First-principles data

[r²SCAN] La3Al5O12 garnet: volume of the unit cell (Z = 8) = 1907 Å³, volume per atom = 11.92 Å³
[PET-MAD-S 1.6 (machine-learned potential)] Zr2SiGeO8 (I-4): volume of the conventional unit cell = 243.9 Å³, number of formula units Z = 2, volume per atom = 10.16 Å³
[PBE] LiSmO2 (No. 62): unit cell volume = 217.4 Å³, number of formula units Z = 4
[PBEsol] HfIr (No. 123): unit-cell volume (Z = 1) = 33.78 Å³, volume per atom = 16.89 Å³
[r²SCAN+rVV10] HgCl2 (No. 36): unit cell volume (12 atoms) = 329.8 Å³
[r²SCAN+rVV10] TeClF5 (P1): volume of the conventional unit cell (Z = 1) = 118.2 Å³
[MEAM (force field)] fcc Pt: conventional cell volume = 60.12 Å³, number of atoms in the cell = 4
[rev-vdW-DF2] ZrTiSSe3 (No. 6): unit cell volume (6 atoms) = 135.9 Å³
[RPBE] Ag2H (No. 164): volume of the unit cell (Z = 1) = 40.42 Å³, volume per atom = 13.47 Å³
[r²SCAN] Y2In5Ge (Pmmm): cell volume = 190.6 Å³, number of atoms in the cell = 8, volume per atom = 23.83 Å³
[rVV10] Cu2TeI6 (No. 148): conventional cell volume (hexagonal axes, 27 atoms) = 962.6 Å³, volume per atom = 35.65 Å³
[r²SCAN] CuZnSeBr (No. 156): unit-cell volume (Z = 3) = 273.7 Å³